First-principles data

- In2SbPS6 in Pmn21: r2SCAN unit-cell volume 491.5 Å³, number of formula units Z 2
- orthorhombic AlGa2As3 in Imm2: revPBE+D3(BJ) conventional cell volume 269.8 Å³, number of atoms in the cell 12
- orthorhombic Co4Zr5Sc3Si8 in Pmm2: r2SCAN unit cell volume (20 atoms) 316.8 Å³, volume per atom 15.84 Å³
- Ce2UO6 in Immm: r2SCAN+U unit cell volume 244.4 Å³, number of atoms in the cell 18, volume per atom 13.58 Å³
- rhombohedral Ir3Nb in R-3m: LDA volume of the conventional unit cell (hexagonal axes, Z = 3) 172.6 Å³
- L12 Fe3Ga in Pm-3m: MACE-MPA-0 (machine-learned potential) volume of the conventional unit cell 49.04 Å³, number of formula units Z 1
- tetragonal MoTa4C4 in I4/m: PBEsol volume of the unit cell 210.7 Å³, number of atoms in the cell 18, volume per atom 11.71 Å³
- orthorhombic Ni2SiAs in Pmn2_1: PBE unit cell volume (8 atoms) 106.3 Å³